Calculated properties

CsScGe2Br8 (space group P-3); r2SCAN+rVV10; formation energy relative to the convex hull: 34 meV/atom; cohesive energy: 3.35 eV atom⁻¹; mass per unit volume: 4.14 g/cm^3
C26H30N2NiO4P2S4 (space group P-1); r2SCAN+rVV10; formation energy relative to the convex hull: 207 meV/atom; cohesive energy: 4.76 eV atom⁻¹; mass per unit volume: 1.60 g/cm^3
CsInAl2Cl8 (space group R-3); r2SCAN+rVV10; formation energy relative to the convex hull: 10 meV/atom; cohesive energy: 3.65 eV atom⁻¹; mass per unit volume: 2.70 g/cm^3
Nd2O13Te2W2 (space group P-1); r2SCAN (remark: 4f levels left out); formation energy relative to the convex hull: 0.0 meV/atom; mass per unit volume: 7.00 g/cm^3; energy of formation including the spin-orbit interaction: -2.387 eV atom⁻¹
Co5MgO28P8 (space group P1); r2SCAN+U; formation energy relative to the convex hull: 95 meV/atom; mass per unit volume: 3.44 g/cm^3
Na4IrO5 (space group P-1); r2SCAN; formation energy relative to the convex hull: 0.0 meV/atom; cohesive energy: 4.03 eV atom⁻¹; mass per unit volume: 5.13 g/cm^3; energy of formation including the spin-orbit interaction: -1.479 eV atom⁻¹
Ac3AsCl2S5 (space group Cc); r2SCAN+rVV10; formation energy relative to the convex hull: 0.0 meV/atom; cohesive energy: 5.12 eV atom⁻¹; mass per unit volume: 5.50 g/cm^3; energy of formation including the spin-orbit interaction: -2.157 eV atom⁻¹
Mg2P2Se6 (space group R-3); r2SCAN+rVV10; formation energy relative to the convex hull: 0.0 meV/atom; cohesive energy: 3.42 eV atom⁻¹; mass per unit volume: 4.06 g/cm^3
NaTlAs2O6 (space group C2/c); r2SCAN; formation energy relative to the convex hull: 58 meV/atom; cohesive energy: 3.98 eV atom⁻¹; mass per unit volume: 4.95 g/cm^3; energy of formation including the spin-orbit interaction: -1.365 eV atom⁻¹
CmHAt2 (space group P63/mmc); r2SCAN+rVV10; formation energy relative to the convex hull: 0.0 meV/atom; mass per unit volume: 9.48 g/cm^3; M_tot: 0.00 μB per formula unit; energy of formation including the spin-orbit interaction: -1.011 eV atom⁻¹
AuClO2 (space group C2/c); r2SCAN+rVV10; formation energy relative to the convex hull: 186 meV/atom; cohesive energy: 2.78 eV atom⁻¹; mass per unit volume: 5.92 g/cm^3; energy of formation including the spin-orbit interaction: -0.060 eV atom⁻¹
Ge2O7VYb (space group P1); r2SCAN+U; formation energy relative to the convex hull: 38 meV/atom; mass per unit volume: 5.87 g/cm^3; energy of formation including the spin-orbit interaction: -2.449 eV atom⁻¹
La2NiO6Ru (space group R-3); r2SCAN+U; formation energy relative to the convex hull: 10 meV/atom; mass per unit volume: 7.25 g/cm^3
NpPuSe4Tl2 (space group P2/m); r2SCAN+rVV10; formation energy relative to the convex hull: 0.0 meV/atom; cohesive energy: 4.40 eV atom⁻¹; mass per unit volume: 8.35 g/cm^3
C15H10ClNOS2 (space group P-1); r2SCAN+rVV10; formation energy relative to the convex hull: 243 meV/atom; cohesive energy: 5.18 eV atom⁻¹; mass per unit volume: 1.60 g/cm^3
Li2NpSe4Sr (space group P2/m); r2SCAN; formation energy relative to the convex hull: 44 meV/atom; cohesive energy: 4.15 eV atom⁻¹; mass per unit volume: 5.42 g/cm^3; energy of formation including the spin-orbit interaction: -1.715 eV atom⁻¹
Li3Fe2(PO4)3 (space group P21/c); r2SCAN+U; formation energy relative to the convex hull: 0.0 meV/atom; mass per unit volume: 3.12 g/cm^3
Ga3Am(BO3)4 (space group C2); r2SCAN; formation energy relative to the convex hull: 10 meV/atom; cohesive energy: 5.99 eV atom⁻¹; mass per unit volume: 5.84 g/cm^3; energy of formation including the spin-orbit interaction: -2.517 eV atom⁻¹
AgO6SbSr3 (space group R-3c); r2SCAN; formation energy relative to the convex hull: 0.0 meV/atom; cohesive energy: 4.86 eV atom⁻¹; mass per unit volume: 5.98 g/cm^3; energy of formation including the spin-orbit interaction: -2.322 eV atom⁻¹
Ba3O9Rh2Ru (space group R3m); r2SCAN; formation energy relative to the convex hull: 0.0 meV/atom; cohesive energy: 5.21 eV atom⁻¹; mass per unit volume: 6.90 g/cm^3
Hg4GeS6 (space group Cc); r2SCAN+rVV10; formation energy relative to the convex hull: 18 meV/atom; cohesive energy: 2.58 eV atom⁻¹; mass per unit volume: 6.82 g/cm^3; energy of formation including the spin-orbit interaction: -0.272 eV atom⁻¹ [measured: density = 6.88 g/cm³ (low-temperature monoclinic)]
NbO6Sr2V (space group C2/m); r2SCAN+U; formation energy relative to the convex hull: 0.0 meV/atom; mass per unit volume: 5.54 g/cm^3
GeO5Sn3 (space group P2_1); r2SCAN; formation energy relative to the convex hull: 90 meV/atom; cohesive energy: 4.56 eV atom⁻¹; mass per unit volume: 5.69 g/cm^3; energy of formation including the spin-orbit interaction: -1.459 eV atom⁻¹
Br5InPu (space group P-1); r2SCAN+rVV10; formation energy relative to the convex hull: 159 meV/atom; cohesive energy: 3.31 eV atom⁻¹; mass per unit volume: 5.36 g/cm^3; energy of formation including the spin-orbit interaction: -1.321 eV atom⁻¹